With r2SCAN, we obtain for YIrGa4 [Pmma] an E_hull of 97 meV per atom, a cohesive energy per atom of 4.38 eV per atom, a density of states at the Fermi energy of 0.28 per eV per atom, a band-structure Sommerfeld coefficient γ_band of 4.02 mJ/(mol K²), a density of 8.67 g/cm3 and a formation energy E_f calculated with spin–orbit coupling (SOC) of -0.610 eV per atom. Calculations on Al3Hf12Sn [P4/mmm] with r2SCAN yield an E_hull of 25 meV per atom, a cohesive energy per atom of 5.90 eV per atom, a density of states at the Fermi energy of 0.72 per eV per atom, a band-structure Sommerfeld coefficient γ_band of 27.0 mJ/(mol K²), a density of 11.86 g/cm3 and a formation energy E_f calculated with spin–orbit coupling (SOC) of -0.246 eV per atom. Calculations on Al4CoCu3(110) surface [P4/mmm] (slab thickness = 6.2 Å) with PBEsol+DMFT yield a Sommerfeld coefficient γ of 13.472 mJ/(mol K²). Calculations on NbS [I4_1md] with PBEsol+DMFT yield a Sommerfeld coefficient γ of 2.794 mJ/(mol K²). Calculations on CuNTi2V [P4/mmm] with r2SCAN yield an E_hull of 65 meV per atom, a cohesive energy per atom of 5.36 eV per atom, a density of states at the Fermi energy of 0.52 per eV per atom, a band-structure Sommerfeld coefficient γ_band of 6.10 mJ/(mol K²) and a density of 5.76 g/cm3. Calculations on Cu8Ni2Zn [C2/m] with r2SCAN yield an E_hull of 24 meV per atom, a cohesive energy per atom of 3.83 eV per atom, a density of states at the Fermi energy of 0.39 per eV per atom, a band-structure Sommerfeld coefficient γ_band of 10.1 mJ/(mol K²) and a density of 9.19 g/cm3. With PBEsol+DMFT, we obtain for Co2GeV [Fm-3m] a Sommerfeld coefficient γ of 39.452 mJ/(mol K²). Calculations on PdSiTi [F-43m] with PET-OMAD-S (machine-learned potential) yield a wavenumber of the lowest-lying optical phonon at the Brillouin zone centre (negative if imaginary) of 259.8 1/cm, an average linear CTE at 300 K of 7.287 ppm/K, a Gruneisen gamma at 300 K of 1.508, an isobaric heat capacity at 300 K of 67.53 J/(mol K) and a S(298.15 K) of 77.61 J/(mol K). With r2SCAN, we obtain for Mn2NbTi2 [Cmcm] an E_hull of 60 meV per atom, a cohesive energy per atom of 4.49 eV per atom, a density of states at the Fermi energy of 0.56 per eV per atom, a band-structure Sommerfeld coefficient γ_band of 6.60 mJ/(mol K²) and a density of 6.95 g/cm3. With r2SCAN, we obtain for CoGd3Ge2 [Pnma] an E_hull of 9 meV per atom, a cohesive energy per atom of 4.83 eV per atom, a density of states at the Fermi energy of 0.40 per eV per atom, a band-structure Sommerfeld coefficient γ_band of 5.70 mJ/(mol K²) and a density of 8.16 g/cm3. Calculations on GaNi9Zr2 [P4/mmm] with r2SCAN yield an E_hull of 15 meV per atom, a cohesive energy per atom of 5.05 eV per atom, a density of states at the Fermi energy of 0.40 per eV per atom, a band-structure Sommerfeld coefficient γ_band of 11.3 mJ/(mol K²) and a density of 8.84 g/cm3. With r2SCAN, we obtain for Co3GeLa2 [R-3m] an E_hull of 262 meV per atom, a cohesive energy per atom of 4.45 eV per atom, a density of states at the Fermi energy of 0.60 per eV per atom, a band-structure Sommerfeld coefficient γ_band of 8.52 mJ/(mol K²) and a density of 7.88 g/cm3.